Calculated properties

SrCaYAgSe4 in P2/m was studied in r2SCAN, where its volume of the conventional unit cell equals 210.6 Å³ and its number of atoms in the cell equals 8. Within PBEsol, Li2TlPBr6 in R-3 is found to have a volume of the conventional unit cell (hexagonal axes, 30 atoms) of 863.6 Å³ and a volume per atom of 28.79 Å³. Within PET-OMat-S (machine-learned potential), Fe3Ni2 in C2/m is found to have a cell volume V of 113.5 Å³ and a number of atoms in the cell of 10. Within PBEsol, Hf3ZrIn2C2 in P-6m2 is found to have a volume of the conventional unit cell of 278.5 Å³ and a number of atoms in the cell of 16.